Simulation summary

TiCo2Zn (P4/mmm) by r2SCAN => plasma frequency 3.62 eV, rms Fermi velocity 4.76 ×10⁵ m/s, resistivity times mean free path 18.4 ×10⁻¹⁶ Ω m², lowest plasma frequency 1.33 eV, highest plasma frequency 4.33 eV, resistivity times mean free path along best axis 13.0 ×10⁻¹⁶ Ω m²
V8Ga2C3N3 (P-3m1) by r2SCAN => plasma frequency 1.73 eV, rms Fermi velocity 1.57 ×10⁵ m/s, resistivity times mean free path 29.8 ×10⁻¹⁶ Ω m², lowest plasma frequency 0.49 eV, highest plasma frequency 2.09 eV, resistivity times mean free path along best axis 20.5 ×10⁻¹⁶ Ω m²
ZrTaFe (Imma) by r2SCAN => plasma frequency 2.97 eV, rms Fermi velocity 3.24 ×10⁵ m/s, resistivity times mean free path 19.0 ×10⁻¹⁶ Ω m², lowest plasma frequency 2.02 eV, highest plasma frequency 3.58 eV, resistivity times mean free path along best axis 13.3 ×10⁻¹⁶ Ω m²
Sc5Zr5As6 (Amm2) by r2SCAN => plasma frequency 3.32 eV, rms Fermi velocity 4.21 ×10⁵ m/s, resistivity times mean free path 20.5 ×10⁻¹⁶ Ω m², lowest plasma frequency 2.44 eV, highest plasma frequency 4.51 eV, resistivity times mean free path along best axis 12.8 ×10⁻¹⁶ Ω m²
TaNb2VTe8 (R3m) by r2SCAN+rVV10 => plasma frequency 1.70 eV, rms Fermi velocity 2.73 ×10⁵ m/s, resistivity times mean free path 51.9 ×10⁻¹⁶ Ω m², lowest plasma frequency 1.11 eV, highest plasma frequency 1.93 eV, resistivity times mean free path along best axis 38.5 ×10⁻¹⁶ Ω m²
Hf3Zr2Ni2 (C2/m) by r2SCAN => plasma frequency 2.83 eV, rms Fermi velocity 2.80 ×10⁵ m/s, resistivity times mean free path 18.2 ×10⁻¹⁶ Ω m², lowest plasma frequency 2.32 eV, highest plasma frequency 3.36 eV, resistivity times mean free path along best axis 13.0 ×10⁻¹⁶ Ω m²
FeRh3Ga2 (P-3m1) by r2SCAN => plasma frequency 3.96 eV, rms Fermi velocity 3.78 ×10⁵ m/s, resistivity times mean free path 16.9 ×10⁻¹⁶ Ω m², lowest plasma frequency 3.70 eV, highest plasma frequency 4.08 eV, resistivity times mean free path along best axis 13.5 ×10⁻¹⁶ Ω m²
Zr4MnRu3 (P4/mmm) by r2SCAN => plasma frequency 3.85 eV, rms Fermi velocity 4.47 ×10⁵ m/s, resistivity times mean free path 16.0 ×10⁻¹⁶ Ω m², lowest plasma frequency 3.70 eV, highest plasma frequency 3.92 eV, resistivity times mean free path along best axis 14.8 ×10⁻¹⁶ Ω m²
ScVRu2 (Fm-3m) by r2SCAN => plasma frequency 3.17 eV, rms Fermi velocity 5.51 ×10⁵ m/s, resistivity times mean free path 28.7 ×10⁻¹⁶ Ω m²
La2MgPt3Si4 (P-4m2) by r2SCAN => plasma frequency 4.52 eV, rms Fermi velocity 6.77 ×10⁵ m/s, resistivity times mean free path 16.8 ×10⁻¹⁶ Ω m², lowest plasma frequency 2.72 eV, highest plasma frequency 5.19 eV, resistivity times mean free path along best axis 12.8 ×10⁻¹⁶ Ω m²
Sr2LaPtO6 (P21/c) by r2SCAN => plasma frequency 0.54 eV, rms Fermi velocity 0.74 ×10⁵ m/s, resistivity times mean free path 136 ×10⁻¹⁶ Ω m², lowest plasma frequency 0.48 eV, highest plasma frequency 0.58 eV, resistivity times mean free path along best axis 122 ×10⁻¹⁶ Ω m²
Ti3V13 (Amm2) by r2SCAN => plasma frequency 3.82 eV, rms Fermi velocity 2.65 ×10⁵ m/s, resistivity times mean free path 9.80 ×10⁻¹⁶ Ω m², lowest plasma frequency 3.76 eV, highest plasma frequency 3.87 eV, resistivity times mean free path along best axis 9.44 ×10⁻¹⁶ Ω m²